DFT results

At the DFT (r2SCAN) level, Al2PAs [P3m1] (+3% uniaxial strain along [0001], other dimensions held) shows a mean distance to the nearest neighbour of 2.423 Å, a shortest distance from P to its first shell of neighbours of 2.409 Å and a longest distance from P to its first shell of neighbours of 2.426 Å.